BiIn2O5 (space group #15); r2SCAN, with independent particles; optical constant k of the film at 248 nm: 0.61; Re(ñ) of the film at 248 nm: 2.37
TiCu on 3C-SiC(001); r2SCAN with HSE06 band edges (remark: this method failed its lab check); n-SBH: 0.00 eV; p-SBH: 2.23 eV
Sc2RhAu (space group #123); r²SCAN; average atomic basin volume of scandium from Bader analysis: 10.6 Å^3; average atomic basin volume of rhodium from Bader analysis: 24.9 Å^3; average atomic basin volume of gold from Bader analysis: 26.0 Å^3
BaTaF7 (space group #205), Mo_Ta center; r2SCAN with HSE06 band edges (remark: Its formation energy is below zero at every Fermi level, so either the crystal takes up this defect in bulk, or a competing phase that would limit it isn't listed); PL FWHM (300 K, hole capture, initial charge 0): 0.73 eV
Cr3GeC (space group #63), (1 3 0) surface plane, top layer Ge, then 3 Cr; r²SCAN; vacuum work function: 4.62 eV
CuZnP (space group #156); r²SCAN; wavelength of the dip in reflectivity: 390 nm; reflectivity at the dip wavelength: 42 %
yttrium titanium tantalum oxide (YTiTaO6) (space group #147); r2SCANh; theoretical minimum direct energy gap: 4.87 eV; theoretical band-gap energy (incl. SOC): 4.83 eV; mass per unit volume: 6.18 g/cm³; energy relative to competing phases: 33 meV per atom
Ag3InF7 (space group #8); r²SCAN; μ_0M_s: 0.074 T; spin polarization of the density of states at the Fermi level: -100 %
V2PTe2 (space group R-3m); r2SCAN+rVV10; size of the spin moment per vanadium atom with spin-orbit interaction included: 1.35 Bohr magnetons
Ti3Co2In3 (space group #189); r²SCAN; width of the hyperbolic frequency range: 0.00 eV; mean interband ε″ (800–2500 nm): 34
half-Heusler ZrCoSb; r²SCAN; elastic stiffness C11: 294 GPa; elastic stiffness C12: 72.8 GPa; elastic stiffness C44: 73.0 GPa
CoAuZn2 (space group P4/mmm); r²SCAN; shortest Co–Zn distance: 2.51 Å; shortest Au–Zn distance: 2.73 Å
MoWAl (space group #107); GGA-PBEsol; direction-averaged resistivity scaling figure of merit (ρ0λ): 9.465 10⁻¹⁶ Ω m²; product of resistivity and electron mean free path in the ab plane: 11.57 10⁻¹⁶ Ω m²; out-of-plane (c-axis) ρλ product: 6.939 10⁻¹⁶ Ω m²; Poisson's ratio νH in the Hill approximation: 0.302; isotropic aggregate VP: 5.578 km/s; shear sound speed (polycrystalline): 2.970 km/s
zinc blende gallium(III) antimonide (space group #216), Te_Sb-V_Sb complex; HSE (remark: Te_Sb–v_Sb(0) can rearrange into a lower defect; the host may rearrange around Te_Sb–v_Sb(0); Te_Sb–v_Sb can rearrange into a lower defect); magnetic moment (q = 0): 0 Bohr magnetons
In3VO7 (space group #160), under biaxial strain of +1% in the (0001) plane; HSE; average volume per atom: 15.0 Å³ per atom
MoRh2Pt (space group #25), [010] axis strained uniaxially by +0.75%; vdW-DF-C09; average volume per atom: 14.4 Å³ per atom
Na2TcFCl5 (space group #107); r²SCAN; near-Fermi-level density of states (DOS, window half-width ≈ 0.2 eV): 0.966 states/eV per atom
CeS2Cl2 (space group C2/m); r2SCAN+rVV10; ΔHf: -1.81 eV per atom
Zr6NbAu (space group I4/mmm); r²SCAN; plasma frequency: 3.67 eV; vF,rms: 3.27 ×10⁵ m/s; ρλ: 12.8 ×10⁻¹⁶ Ω m²; ωp,min: 2.83 eV; maximum plasma frequency: 4.02 eV; ρ × λ (best axis): 11.0 ×10⁻¹⁶ Ω m²
La6RuTe5 (space group #12); r2SCAN+rVV10; shortest La–Ru distance: 2.88 Å; shortest La–Te distance: 3.23 Å
La2ScPt3Al4 (space group #115); r²SCAN; reflectivity for light of wavelength 450 nm: 46 %; reflectivity for light of wavelength 550 nm: 54 %; reflectivity for light of wavelength 633 nm: 57 %; reflectivity for light of wavelength 650 nm: 58 %
iron orthotantalate (FeTaO4) (space group #13), T = 300 K; r2SCAN+U; third-order force as a percentage of the second-order force for classical thermal displacements: 14; four-phonon percentage of the total scattering rate of heat-carrying phonons: 4; coherences' conductivity κC as a percentage of total lattice thermal conductivity: 4
tungstyl chloride (WO2Cl2) (space group #26), V_O center, Wyckoff position 2a at (0, 0.01, 0.23), chemical potentials set by the host's decomposition phases; r2SCAN+rVV10 with HSE06 band edges (remark: further charges may be stable); formation energy in the +2 charge state with the Fermi level at the valence band maximum: -3.42 eV
diindium sulfide (In2S) (space group #166); r²SCAN; line resistivity at 8 nm linewidth and 300 K (square cross-section, r2SCAN with any spin-orbit coupling correction): 91.7 micro-ohm cm; Drude relaxation time at room temperature (r2SCAN, with any spin-orbit correction): 4.6 fs; r2SCAN Ziman electron-phonon resistivity at 77 K, SOC-corrected where applicable: 15.05 micro-ohm cm; ħω_p (r²SCAN): 3.81 eV; d ln ρe-ph/dT at room temperature (r2SCAN, SOC-corrected where applicable): 0.345 % per K; maximum-to-minimum directional resistivity ratio from r2SCAN with any spin-orbit coupling correction: 1.30